[rev-vdW-DF2] TaSi2C3 (P3m1): volume of the conventional unit cell (6 atoms) = 66.07 Å³
[r²SCAN] LaYSc2O6 (Pmc21): cell volume = 255.8 Å³, number of atoms in the cell = 20
[r²SCAN] Lu13Ni6In (R-3m): volume of the unit cell (hexagonal axes) = 1319 Å³, number of atoms in the cell = 60, volume per atom = 21.99 Å³
[GGA-PBEsol] ordered Cd0.25Zn0.75Se (Cm): unit cell volume (16 atoms) = 381.5 Å³, volume per atom = 23.84 Å³
[rVV10] SnHgSeTe (R3m): cell volume (hexagonal axes, 12 atoms) = 347.1 Å³, volume per atom = 28.92 Å³
[r2SCAN+U] CrPaF6 (I4/mmm): cell volume V (Z = 2) = 316.6 Å³
[r²SCAN] Ag2ZnSiSSe3 (Cm): unit-cell volume (16 atoms) = 371.5 Å³
[r2SCAN+U] CuSc2NpO8 (C2/m): conventional cell volume = 293.5 Å³, number of atoms in the cell = 24
[r²SCAN] Pd (Fm-3m): unit-cell volume = 59.83 Å³, number of atoms in the cell = 4
[r2SCAN+rVV10] InNbMo2S6 (P-62m): cell volume (10 atoms) = 214.9 Å³
[rigid-ion Morse (force field)] Ca2ZrSnO6 (Pmm2): cell volume V = 136.5 Å³, number of atoms in the cell = 10, volume per atom = 13.65 Å³
[r²SCAN] Ti6O7 (R-3): unit cell volume (hexagonal axes, 39 atoms) = 389.2 Å³